Computed values

We ran DFT (PBEsol) on tetragonal TaAu (space group P4/nmm, No. 129) and found that its formation enthalpy is -0.1 eV per atom.
We ran HSE06 hybrid DFT on monoclinic Tl5PuSe4 (space group C2/m, No. 12) and found that its calculated min. direct gap is 0.95 eV.
When tetragonal ThFe2Ge2 (space group I4/mmm, No. 139) is calculated with r2SCAN meta-GGA, the highest magnetic moment on any atom is 2.62 μ_B, the spontaneous magnetization is 0.00 T, the absolute DOS spin polarization at EF is 0.00 % and the energy by which FM order is favored over the best competing order is -11 meV per magnetic atom.
When orthorhombic Y2GeSi2 (space group Immm, No. 71) is calculated with r2SCAN meta-GGA, the Y-site Vzz is 2.30 ×10²¹ V/m², the η of the EFG at Y is 0.64, the Ge-site Vzz is -16.3 ×10²¹ V/m², the η of the EFG at Ge is 0.75, the Ge quadrupolar coupling magnitude is 77.3 MHz and the highest NQR transition frequency for Ge is 12.3 MHz.
When cubic Pd7Bi (space group Fm-3m, No. 225) is calculated with r2SCAN meta-GGA, the elastic shear modulus is 30.3 GPa, the Young's modulus of elasticity is 85.6 GPa, the lateral contraction ratio ν is 0.41, the volumetric mass density is 12.4 g/cc, the bulk modulus B is 164 GPa and the AU is 3.7.
When hexagonal Hf2InN (space group P63/mmc, No. 194) (+1% (11-20) biaxial strain) is calculated with HSE06 hybrid DFT, the min. optical phonon freq. at Γ (imag. as negative) is 49.56 cm^-1.
We ran r2SCAN meta-GGA on Ni3IrSi2 (space group Pmc21) and found that its imaginary part of the dielectric constant due to interband transitions at 0.5 eV is 24, its imaginary part of the dielectric constant due to interband transitions at 0.75 eV is 36, its imaginary part of the dielectric constant due to interband transitions at 1 eV is 39, its imaginary part of the dielectric constant due to interband transitions at 1.25 eV is 30, its imaginary part of the dielectric constant due to interband transitions at 1.5 eV is 27 and its imaginary part of the dielectric constant due to interband transitions at 2 eV is 18.
When amorphous Sn58Ge28In14 oxide is calculated with r²SCAN+rVV10 (remark: a learned potential made the glass), the constant-volume specific heat (harmonic approximation, 100 K) is 0.167 J g⁻¹ K⁻¹, the constant-volume specific heat (harmonic approximation, 150 K) is 0.248 J g⁻¹ K⁻¹, the constant-volume specific heat (harmonic approximation, 200 K) is 0.312 J g⁻¹ K⁻¹, the constant-volume specific heat (harmonic approximation, 250 K) is 0.361 J g⁻¹ K⁻¹, the constant-volume specific heat (harmonic approximation, 300 K) is 0.398 J g⁻¹ K⁻¹ and the constant-volume specific heat (harmonic approximation, 400 K) is 0.446 J g⁻¹ K⁻¹.
We ran r2SCAN meta-GGA on tetragonal CaMnFeSi2 (space group I-4m2, No. 119) and found that its maximum spin moment within an atomic sphere is 3.03 μ_B.
When monoclinic Cs2Li2PaTe4 (space group C2/m, No. 12) is calculated with r²SCAN+rVV10, the electron effective mass mn* (density of states) is 10 m_e, the NC (300 K) is 8.5e+20 cm⁻³, the splitting between the lowest CB and the next like-spin CB is 0.05 eV, the effective hole mass for density of states calculations is 22 m_e, the effective density of states for holes at room temperature is 2.6e+21 cm⁻³ and the energy separation to the next valence band of the same spin is 0.92 eV.
When rhombohedral Na2Fe3Cl8 (space group R-3, No. 148) is calculated with r²SCAN+U, the magnetization M is 0.0 μB per atom.
We ran r2SCAN meta-GGA on orthorhombic Mg3Zn (space group Cmcm, No. 63) and found that its unscreened plasma energy of the conduction electrons is 6.22 eV, its lowest unscreened intraband plasma energy over electric-field directions is 6.00 eV, its energy of the lowest-lying plasmon is 11.35 eV, its plasmonic quality factor −ε1/ε2 at 633 nm is 1.8, its αs (opaque sample) is 15 % and its daylight transmittance of a 10 nm film is 16 %.
We ran r2SCAN meta-GGA on farringtonite magnesium orthophosphate and found that its root-mean-square displacement of magnesium atoms along a at 298 K is 0.079 Å, its Mg rms displacement from equilibrium along b, ⟨u_b²⟩^(1/2), at 298 K is 0.074 Å, its 298 K rms displacement ⟨u_c²⟩^(1/2) of magnesium atoms is 0.082 Å, its root-mean-square displacement of phosphorus atoms along a at 298 K is 0.064 Å, its P rms displacement from equilibrium along b, ⟨u_b²⟩^(1/2), at 298 K is 0.067 Å and its 298 K rms displacement ⟨u_c²⟩^(1/2) of phosphorus atoms is 0.071 Å.
When TiNi2 (space group Fd-3m) (+1.6% uniaxial strain along [001]) is calculated with PET-OMAD-S (machine-learned potential), the strain energy per atom is 1.642 meV/atom and the σ_uniaxial (tensile > 0) is 2.760 GPa.
We ran r2SCAN meta-GGA on CmZnAl3 (space group I4mm) and found that its average Bader charge of Cm is 1.26 e, its mean Bader charge on zinc atoms is -1.94 e and its mean Bader charge on aluminum atoms is 0.23 e.
We ran DFT (PBEsol) on hexagonal CsLuSe2 (space group P63/mmc, No. 194) (using the CsLuS2 cell parameters) (remark: without LO-TO splitting) and found that its top zone-centre optical mode is 216 cm^-1.
When monoclinic Tl2MnHf2Se6 (space group C2/m, No. 12) is calculated with r²SCAN+rVV10, the root-mean-square displacement of Tl along one axis at 298 K is 0.157 Å, the root-mean-square displacement of Mn along one axis at 298 K is 0.129 Å, the root-mean-square displacement of Hf along one axis at 298 K is 0.103 Å and the root-mean-square displacement of Se along one axis at 298 K is 0.102 Å.
When Bi2OSe2 (space group Cmc21) is calculated with r²SCAN + spin-orbit coupling (remark: The undoped crystal's own electrons and holes change the coefficient by 10 μV/K or more up to 10¹⁸ per cm³ at 600 K and up to 10¹⁹ at 900 K, and the second set's often at heavier doping and lower temperature too. Those values, of which some even have their sign reversed, hang on the gap, and on giving electrons and holes the same relaxation time. r2SCAN usually makes a gap too narrow. HSE06 gives these bands a gap of 0.79 eV), the Seebeck tensor component Scc at room temperature without doping is -325 μV K⁻¹, the Seebeck tensor component Scc at 600 K without doping is -113 μV K⁻¹ and the Seebeck tensor component Scc at 900 K without doping is -51 μV K⁻¹.
When LuTiTaO6 (space group P-31c) is calculated with r2SCAN meta-GGA, the hole effective mass (harmonic mean over directions) is 1.704 m_e.
We ran DFT (PBEsol) on rhombohedral B2NP (space group R3m, No. 160) and found that its B0 is 222 GPa.
We ran r2SCAN meta-GGA on monoclinic Li3Ca2PaS6 (space group C2/m, No. 12) and found that its B0 is 40 GPa.
When monoclinic B3ON2F (space group Cc, No. 9) is calculated with r²SCAN+rVV10, the elastic shear modulus is 31 GPa and the Young's modulus of elasticity is 78 GPa.
When orthorhombic rubidium fluoroborate (space group Pnma, No. 62) is calculated with r2SCAN meta-GGA, the elastic stiffness constant C44 is 2.8 GPa, the elastic stiffness constant C55 is 10.0 GPa and the elastic stiffness constant C66 is 10.3 GPa.
We ran r2SCAN meta-GGA on orthorhombic Ba2Ag2Au3 (space group Cmcm, No. 63) and found that its density of electronic states at εF is 0.26 per eV per atom.
We ran r²SCAN+U on Ca2CoTeO6 (space group P21/c) and found that its elastic shear modulus is 67.5 GPa, its Young's modulus of elasticity is 176 GPa, its lateral contraction ratio ν is 0.30, its volumetric mass density is 5.11 g/cc, its bulk modulus B is 147 GPa and its AU is 0.18.
We ran r2SCAN meta-GGA on cubic Ca6Ge2NF (space group Fm-3m, No. 225) and found that its mean Bader charge on calcium atoms is 1.34 e, its mean Bader charge on germanium atoms is -2.56 e, its mean Bader charge on nitrogen atoms is -2.01 e and its mean Bader charge on fluorine atoms is -0.92 e.
We ran r2SCAN meta-GGA on monoclinic La3Mg7Rh4 (space group C2/m, No. 12) and found that its mean Bader charge on lanthanum atoms is 1.26 e, its mean Bader charge on magnesium atoms is 1.29 e and its mean Bader charge on rhodium atoms is -3.20 e.
We ran DFT (PBEsol) on monoclinic KRb5Ag2Br4 (space group C2/m, No. 12) and found that its min. optical phonon freq. at Γ (imag. as negative) is 30.02 cm^-1, its average high-frequency dielectric constant is 3.314 and its n∞ (orientational average) is 1.820.
We ran rVV10 on monoclinic tritin tetraoxide (space group P21/c, No. 14) (+2.4% (100) biaxial strain) and found that its min. optical phonon freq. at Γ (imag. as negative) is 70.28 cm^-1.
We ran r2SCAN meta-GGA on orthorhombic Cr2MnAl (space group Immm, No. 71) and found that its imaginary part of the dielectric constant due to interband transitions at 3 eV is 21 and its imaginary part of the dielectric constant due to interband transitions at 5 eV is 9.5.
When monoclinic La2Zn2Ga (space group C2/m, No. 12) is calculated with r2SCAN meta-GGA, the Bader volume averaged over La sites is 26.0 Å3, the Bader volume averaged over Zn sites is 23.3 Å3 and the Bader volume averaged over Ga sites is 23.8 Å3.
We ran HSE06 hybrid DFT on the N_O-V_Sn complex in romarchite (tin(II) oxide) and found that its pair binding energy for N_O (q = -1) + V_Sn (q = -2) + 2 h⁺ ⇌ (N_O–V_Sn) (q = -1) (positive if bound) is -0.75 eV and its pair binding energy for N_O (q = -1) + V_Sn (q = -2) ⇌ (N_O–V_Sn) (q = -3) (positive if bound) is -1.10 eV.